First-principles data

Task: estimate the RPBE result for the (211) facet of scandium osmium germanide Sc4Os7Ge6 in Im-3m.
Answer: adsorption energy of whole N2 in RPBE -0.62 eV

Q: What does RPBE give for the intermetallic SrLaNiCu2 (010) surface in Cmcm?
A: The adsorption energy of whole N2 in RPBE is -0.82 eV.

Task: estimate the RPBE result for the (010) facet of calcium indium oxide Ca4InO in Cmcm.
Answer: adsorption energy of whole N2 in RPBE -0.67 eV